Calculated properties

* tetragonal ordered CuGa0.5Al0.5Se2 [I-4, no. 82], +5.4% [110]/[001] shear strain: HSE06 mean distance to the nearest neighbour 2.411 Å, shortest distance from Se to its first shell of neighbours 2.387 Å, longest distance from Se to its first shell of neighbours 2.450 Å
* Pb4Te3Se [Pm-3m], on the lattice of Sn4Te3Se: PBEsol mean distance to the nearest neighbour 3.094 Å, mean distance from the Pb site to its 6 nearest neighbours 3.094 Å
* YPd3Au4 [Immm], (100) surface, 9.9 Å film: r2SCAN mean distance to the nearest neighbour 2.821 Å, distance between the film's outermost nuclei 8.075 Å, shortest distance between two atoms 2.774 Å
* tetragonal Sc2NiAl [P4/mmm, no. 123], constrained to the Sc2NiIn lattice: r2SCAN mean distance to the nearest neighbour 2.848 Å, mean distance from the Al site to its 12 nearest neighbours 3.128 Å